Simulation summary

Task: estimate the PBEsol+DMFT at 600 K with U = 10 eV result for O1-CoO2 in P-3m1 (u: 10.0, double counting: following, kelvin: 600).
Answer: magnetic ions' share of the states at the poorer edge of the gap by DMFT, taken as 0 if there is no gap or a wide band sets it 0.00 %

Task: estimate the PBEsol+DMFT at 600 K result for cubic CuO3Sr (double counting: following, bands: pbesol, kelvin: 600).
Answer: magnetic ions' share of the states at the poorer edge of the gap by DMFT, taken as 0 if there is no gap or a wide band sets it 0.00 %

Q: What does r2SCAN+DMFT at 600 K with a fixed double counting give for FeMn3 in Pmmm, #47 (double counting: fixed, kelvin: 600)?
A: The magnetic ions' share of the states at the poorer edge of the gap by DMFT, taken as 0 if there is no gap or a wide band sets it is 0.00 %.

Task: estimate the r2SCAN+DMFT at 600 K with a fixed double counting result for AlB2Co5Zr2 in P4/mbm, #127 (double counting: fixed, bands: r2scan, kelvin: 600).
Answer: magnetic ions' share of the states at the poorer edge of the gap by DMFT, taken as 0 if there is no gap or a wide band sets it 0.00 %

Task: estimate the PBEsol+DMFT at 600 K with a fixed double counting result for N2TiV in R-3m, #166.
Answer: magnetic ions' share of the states at the poorer edge of the gap by DMFT, taken as 0 if there is no gap or a wide band sets it 0.00 %

Task: estimate the r2SCAN+DMFT at 600 K with a fixed double counting result for Al2C3V5 in R-3m, #166.
Answer: magnetic ions' share of the states at the poorer edge of the gap by DMFT, taken as 0 if there is no gap or a wide band sets it 0.00 %

Q: What does PBEsol+DMFT at 600 K with J = 0.7 eV and a fixed double counting give for AlMnRuTi in F-43m, #216 (j: 0.7, double counting: fixed, bands: pbesol, kelvin: 600)?
A: The magnetic ions' share of the states at the poorer edge of the gap by DMFT, taken as 0 if there is no gap or a wide band sets it is 0.00 %.

Task: estimate the r2SCAN+DMFT at 600 K with U = 5 eV and a fixed double counting result for TaMn2Fe6 in I41/amd (u: 5.0, double counting: fixed, bands: r2scan, kelvin: 600).
Answer: magnetic ions' share of the states at the poorer edge of the gap by DMFT, taken as 0 if there is no gap or a wide band sets it 0.00 %